rutile ZnF2 (P42/mnm): calculated and measured properties

Entropy at 300 K. Calculations give 76.53 J/(K mol ZnF2) with PBEsol. Measurements give 73.7 J/(mol K) (standard entropy, 298 K), 73.68 J/(mol K) (standard entropy, 298 K), 74 J/(mol K) (standard entropy, tetragonal) and 17.6 cal/(mol K) (standard entropy, 298 K).

Melting point. Calculations give 1140 K with PET-MAD corrected by r2SCAN, by thermodynamic integration. Measurements give 1148 K and 872 °C, or 1145 K (tetragonal).